| crystal | symmetry | method | result |
|---|---|---|---|
| InPd₂ | Pnma | r²SCAN | electron occupation of the 4d subshell per palladium atom 9.4; mean energy of the filled palladium 4d states measured from the Fermi level -2.81 eV; electron occupation of the 5s subshell per indium atom 1.1; mean energy of the filled indium 5s states measured from the Fermi level -6.20 eV; electron occupation of the 5p subshell per indium atom 1.9; mean energy of the filled indium 5p states measured from the Fermi level -3.63 eV |
| ZrThF₈ | P2₁/c | r²SCAN | electron occupation of the 2p subshell per fluorine atom 5.5; barycentre of the filled part of the F 2p band referenced to the valence band edge Ev -1.63 eV |
| Pd₂Y₆N | P2₁/c | r²SCAN | electron occupation of the 4d subshell per yttrium atom 1.9; mean energy of the filled yttrium 4d states measured from the Fermi level -1.73 eV; electron occupation of the 4d subshell per palladium atom 9.2; mean energy of the filled palladium 4d states measured from the Fermi level -3.54 eV; electron occupation of the 2p subshell per nitrogen atom 4.2; mean energy of the filled nitrogen 2p states measured from the Fermi level -3.80 eV |
| Bi₂RbCsO₄ | C2 | r²SCAN | electron occupation of the 5p subshell per cesium atom 5.9; barycentre of the filled part of the Cs 5p band referenced to the valence band edge Ev -7.28 eV; electron occupation of the 4p subshell per rubidium atom 6.0; barycentre of the filled part of the Rb 4p band referenced to the valence band edge Ev -10.18 eV; electron occupation of the 6s subshell per bismuth atom 1.6; barycentre of the filled part of the Bi 6s band referenced to the valence band edge Ev -8.51 eV |
| PuC10O2N2H10Cl4 | P-1 | r2SCAN+rVV10 | electron occupation of the 5f subshell per plutonium atom 4.9; barycentre of the filled part of the Pu 5f band referenced to the valence band edge Ev -1.70 eV; electron occupation of the 2p subshell per carbon atom 2.7; barycentre of the filled part of the C 2p band referenced to the valence band edge Ev -5.18 eV; electron occupation of the 2p subshell per oxygen atom 4.1; barycentre of the filled part of the O 2p band referenced to the valence band edge Ev -3.32 eV |
| C₁₂H₁₄AgN₇O₃ | C2/c | r2SCAN+rVV10 | electron occupation of the 4d subshell per silver atom 9.8; barycentre of the filled part of the Ag 4d band referenced to the valence band edge Ev -2.26 eV; electron occupation of the 2p subshell per carbon atom 2.6; barycentre of the filled part of the C 2p band referenced to the valence band edge Ev -5.96 eV; electron occupation of the 2p subshell per oxygen atom 4.5; barycentre of the filled part of the O 2p band referenced to the valence band edge Ev -3.64 eV |
| TlTmCdCl6 | P-31c | r2SCAN+rVV10 | electron occupation of the 3p subshell per chlorine atom 5.5; barycentre of the filled part of the Cl 3p band referenced to the valence band edge Ev -1.92 eV |
| Mn₂PbF₈ | I-42m | r2SCAN+U | electron occupation of the 6s subshell per lead atom 1.9; barycentre of the filled part of the Pb 6s band referenced to the valence band edge Ev -4.80 eV; electron occupation of the 6p subshell per lead atom 0.6; barycentre of the filled part of the Pb 6p band referenced to the valence band edge Ev -4.45 eV; electron occupation of the 3d subshell per manganese atom 4.7; barycentre of the filled part of the Mn 3d band referenced to the valence band edge Ev -3.45 eV |
| InAu₂LaGe | P4/nmm | r²SCAN | electron occupation of the 5s subshell per indium atom 1.2; mean energy of the filled indium 5s states measured from the Fermi level -5.82 eV; electron occupation of the 5p subshell per indium atom 2.3; mean energy of the filled indium 5p states measured from the Fermi level -3.12 eV; electron occupation of the 4s subshell per germanium atom 1.5; mean energy of the filled germanium 4s states measured from the Fermi level -8.88 eV |
| Bi₄AgF₁₃ | I-4 | r²SCAN | electron occupation of the 4d subshell per silver atom 9.9; barycentre of the filled part of the Ag 4d band referenced to the valence band edge Ev -0.29 eV; electron occupation of the 6s subshell per bismuth atom 1.9; barycentre of the filled part of the Bi 6s band referenced to the valence band edge Ev -8.06 eV; electron occupation of the 6p subshell per bismuth atom 1.0; barycentre of the filled part of the Bi 6p band referenced to the valence band edge Ev -4.89 eV |
| CaY2Cu4Ga2 | C2/m | r²SCAN | electron occupation of the 4p subshell per gallium atom 3.1; mean energy of the filled gallium 4p states measured from the Fermi level -2.54 eV |
| C₁₂H₁₂N₂ | P-1 | r2SCAN+rVV10 | electron occupation of the 2p subshell per carbon atom 2.8; barycentre of the filled part of the C 2p band referenced to the valence band edge Ev -5.17 eV; electron occupation of the 1s subshell per hydrogen atom 0.7; barycentre of the filled part of the H 1s band referenced to the valence band edge Ev -6.17 eV; electron occupation of the 2p subshell per nitrogen atom 3.7; barycentre of the filled part of the N 2p band referenced to the valence band edge Ev -4.52 eV |
| SrLa4Cr5O15 | C2/m | r2SCAN+U | electron occupation of the 5d subshell per lanthanum atom 1.1; mean energy of the filled lanthanum 5d states measured from the Fermi level -3.75 eV; electron occupation of the 4f subshell per lanthanum atom 0.2; mean energy of the filled lanthanum 4f states measured from the Fermi level -2.66 eV; electron occupation of the 3d subshell per chromium atom 4.1; mean energy of the filled chromium 3d states measured from the Fermi level -2.70 eV |
| GaZnFeMn | I-4m2 | r²SCAN | electron occupation of the 4s subshell per gallium atom 1.4; mean energy of the filled gallium 4s states measured from the Fermi level -7.36 eV; electron occupation of the 4p subshell per gallium atom 3.0; mean energy of the filled gallium 4p states measured from the Fermi level -3.81 eV |
| Ni₂CaSi₂ | I4/mmm | r²SCAN | electron occupation of the 3d subshell per nickel atom 8.9; mean energy of the filled nickel 3d states measured from the Fermi level -2.37 eV; electron occupation of the 3p subshell per silicon atom 3.3; mean energy of the filled silicon 3p states measured from the Fermi level -3.43 eV |
| OsFr₅O₆ | C2/m | r²SCAN | electron occupation of the 5d subshell per osmium atom 4.9; barycentre of the filled part of the Os 5d band referenced to the valence band edge Ev -5.95 eV; electron occupation of the 2p subshell per oxygen atom 5.0; barycentre of the filled part of the O 2p band referenced to the valence band edge Ev -3.29 eV |
| InCs₄Cl₅ | I4 | r2SCAN+rVV10 | electron occupation of the 5p subshell per cesium atom 6.0; barycentre of the filled part of the Cs 5p band referenced to the valence band edge Ev -7.47 eV; electron occupation of the 5s subshell per indium atom 1.8; barycentre of the filled part of the In 5s band referenced to the valence band edge Ev -2.13 eV; electron occupation of the 5p subshell per indium atom 0.9; electron occupation of the 3p subshell per chlorine atom 5.7 |
| half-Heusler IrZrSb | - | r²SCAN | electron occupation of the 4d subshell per zirconium atom 3.0; barycentre of the filled part of the Zr 4d band referenced to the valence band edge Ev -2.16 eV; electron occupation of the 5d subshell per iridium atom 8.1; barycentre of the filled part of the Ir 5d band referenced to the valence band edge Ev -2.73 eV; electron occupation of the 5s subshell per antimony atom 1.5; barycentre of the filled part of the Sb 5s band referenced to the valence band edge Ev -10.01 eV |
| Al₄Ce | I4/mmm | r²SCAN | electron occupation of the 5d subshell per cerium atom 2.3; mean energy of the filled cerium 5d states measured from the Fermi level -2.46 eV; electron occupation of the 4f subshell per cerium atom 1.2; mean energy of the filled cerium 4f states measured from the Fermi level -0.53 eV; electron occupation of the 3p subshell per aluminum atom 2.1; mean energy of the filled aluminum 3p states measured from the Fermi level -3.56 eV |
| CdSeCl | P2/m | r2SCAN+rVV10 | electron occupation of the 4d subshell per cadmium atom 10; barycentre of the filled part of the Cd 4d band referenced to the valence band edge Ev -8.16 eV; electron occupation of the 4p subshell per selenium atom 4.5; barycentre of the filled part of the Se 4p band referenced to the valence band edge Ev -2.55 eV; electron occupation of the 3p subshell per chlorine atom 5.7; barycentre of the filled part of the Cl 3p band referenced to the valence band edge Ev -3.16 eV |
| SnIn | P4/mmm | r²SCAN | electron occupation of the 5p subshell per tin atom 2.3; mean energy of the filled tin 5p states measured from the Fermi level -3.12 eV |
| PdNiBa₂O₅ | Cmc2₁ | r2SCAN+U | electron occupation of the 2p subshell per oxygen atom 5.1; mean energy of the filled oxygen 2p states measured from the Fermi level -2.92 eV |
| Cr₃Se₈ | R-3 | r²SCAN | electron occupation of the 3d subshell per chromium atom 4.8; mean energy of the filled chromium 3d states measured from the Fermi level -2.70 eV; electron occupation of the 4p subshell per selenium atom 4.3; mean energy of the filled selenium 4p states measured from the Fermi level -3.56 eV |
| Au₃AgBa₂Sb₄ | P-4m2 | r2SCAN+rVV10 | electron occupation of the 5p subshell per barium atom 6.0; mean energy of the filled barium 5p states measured from the Fermi level -13.89 eV; electron occupation of the 4d subshell per silver atom 9.9; mean energy of the filled silver 4d states measured from the Fermi level -4.95 eV; electron occupation of the 5d subshell per gold atom 9.7; mean energy of the filled gold 5d states measured from the Fermi level -4.94 eV |